{"formula": "monoclinic Ag1 Al2 As1 O6", "sg": "C2/c", "xc": "HSE06 hybrid DFT", "calculated least direct gap [eV]": 4.04, "calculated band gap with spin-orbit coupling [eV]": 3.94}
{"formula": "monoclinic Ce1 Cs1 Li1 S3", "sg": "P21/m", "xc": "r2SCAN+rVV10", "gap slope with pressure [meV/GPa]": 24.7, "calculated gap slope with log volume [eV]": -0.67, "calculated least direct gap slope with log volume [eV]": -0.67, "hydrostatic bulk modulus [GPa]": 27.0}
{"formula": "β-V2O5", "case": "tin incorporated on the vanadium sublattice", "xc": "r2SCAN+rVV10, against HSE06's band edges", "defect's donor level, below the conduction-band bottom [eV]": 1.98, "defect's acceptor level, above the valence-band top [eV]": 0.97, "defect's deepest level, from the nearer band edge [eV]": 0.97, "peak of the defect's emission [eV]": 1.09, "defect's classical barrier to capture [eV]": 0.35}
{"formula": "W0.5Mo0.5C", "sg": "P-6m2", "case": "random substitutional alloy", "xc": "r2SCAN meta-GGA", "formation energy [eV per atom]": -0.17}
{"formula": "triclinic C2 Cl16 Si6", "sg": "P-1", "xc": "DFT-LDA", "calculated smallest direct gap [eV]": 4.472}
{"formula": "cubic Ba1 Eu1 K1 O6 W1", "sg": "F-43m", "xc": "r2SCAN meta-GGA", "energy above hull [meV/atom]": 10, "cohesive energy [eV/atom]": 5.79, "density [g/cm³]": 6.76, "formation energy with spin-orbit coupling [eV/atom]": -2.789}
{"formula": "tetragonal Ca2 Ga3 Y1", "sg": "P4/mmm", "xc": "GGA-PBEsol", "lowest optical phonon at the zone centre (negative if imaginary) [cm⁻¹]": 83.97}
{"formula": "C10H12N2", "sg": "Cc", "case": "at 1.5 GPa", "xc": "r2SCAN0", "calculated smallest direct gap [eV]": 4.802}